Calculated properties

HSE12 predicts that hexagonal CaSn2Bi2 in No. 194 has a calculated band gap of 0.00 eV.